According to mBJ, Ga2S3 (gallium(III) sulfide) (space group I41md) (under uniaxial strain of +1% in the [001] direction) has a hole mass (harmonic mean over directions) of 0.935 m_e. At the OFR2 level, intermetallic VPdIr2Pt2 (space group C2/m) (SL with (m, n) = (1, 1)) shows a density of states within about 0.4 eV of the Fermi level of 1.199 states/eV per atom.